Simulation summary

Within DFT-r2SCAN, KNi4P2 [Cmmm] is found to have a total magnetic moment of 0.00 μB/formula unit.
ZnMnSn2O6 [R3, No. 146] was studied in r2SCAN+U, where its net magnetic moment equals 0.00 μB/formula unit.
BaCd2Sb2 [I4/mmm, No. 139] was studied in r2SCAN+rVV10, where its net magnetisation equals 0.00 μB per formula unit.
GdCrO4 (gadolinium chromate(V)) [I41/amd, No. 141] was studied in r2SCAN+U, where its magnetic moment equals 8.00 μB/formula unit.